DFT results

r2SCAN predicts that Mg3AsN (#167) has a formation energy relative to the convex hull of 0.0 meV/atom, a crystal binding energy relative to isolated atoms of 3.45 eV per atom and a D_calc of 3.61 g cm⁻³.

PBEsol gives Al2NiCoIr2Hf2 (#115) an E_f of -0.81 eV per atom.

r2SCAN+rVV10 gives P63/mmc Ru(0001) on Cmcm FeAl6(111) a work of separation W_sep of 4.38 J/m^2, a minimum atom–atom distance between film and substrate of 2.38 Å and a Φ(film) − Φ(substrate) of 0.74 eV.

r2SCAN+U gives BiFe2ScO6 (R3) a formation energy relative to the convex hull of 56 meV/atom, a D_calc of 6.57 g cm⁻³ and a SOC-corrected formation energy of -2.074 eV per atom.

optB88-vdW gives MoVTi2N4 (#187) a D(E) averaged from about 0.2 eV below to about 0.2 eV above E_F of 0.601 states/eV per atom.

PET-OMat-S (machine-learned potential) gives Cu3Pd2Ba (#191) a lowest zone-centre optic mode frequency (negative when imaginary) of 61.68 cm^-1.

r2SCAN+SOC gives hole transport in CuS2F (#20) (remark: The undoped crystal's own electrons and holes change the coefficient by 10 μV/K or more up to 10²¹ per cm³ at 300 K, up to 10²¹ at 600 K and up to 10²¹ at 900 K, and the second set's often at heavier doping and lower temperature too. Those values, of which some even have their sign reversed, hang on the overlap, and on giving electrons and holes the same relaxation time. r2SCAN can close a real gap. HSE06 gives these bands no gap) a thermopower S with 1e+18 carriers/cm³ at 900 K of -12 uV/K, a thermopower S with 1e+19 carriers/cm³ at 900 K of -12 uV/K, a thermopower S with 1e+20 carriers/cm³ at 900 K of -12 uV/K and a thermopower S with 1e+21 carriers/cm³ at 900 K of -6 uV/K.

r2SCAN predicts that GaGeO3 (#162) has an in-plane (ab) hole effective mass of 1.9 m_e and a hole effective mass along the c axis of 0.46 m_e.